DFT results

[r²SCAN+rVV10] SiO2(110) [I-42d] on monoclinic Ta2O5(111): smallest cross-interface atomic separation = 1.66 Å
[r²SCAN+rVV10] orthorhombic Pd3S(001) on cubic PbTe(110): smallest cross-interface atomic separation = 2.64 Å, potential step due to the interface dipole = -0.26 eV